Simulation summary

1. Ca₂C (Fm-3m, #225): r2SCAN E_form 0.19 eV/atom
2. Zn₂SnS₄ (I-42m, #121), hole transport: r2SCAN + SOC thermopower at 900 K for a doping level of 1e+18 cm⁻³ 779 μV K⁻¹, thermopower at 900 K for a doping level of 1e+19 cm⁻³ 581 μV K⁻¹, thermopower at 900 K for a doping level of 1e+20 cm⁻³ 384 μV K⁻¹, thermopower at 900 K for a doping level of 1e+21 cm⁻³ 195 μV K⁻¹
3. LaZn₄ (I4/mmm, #139): r2SCAN avg. Bader charge (La) 1.51 e, avg. Bader charge (Zn) -0.38 e
4. AgZn2F6 (C2/m): r2SCAN hydrostatic pressure coefficient of the energy gap -10.7 meV/GPa, calculated derivative of the band gap with respect to ln V 0.88 eV, calculated hydrostatic deformation potential of the lowest direct gap (dE/d ln V) 0.58 eV, logarithmic derivative of the magnetic moment with respect to volume -0.05, bulk modulus 82.8 GPa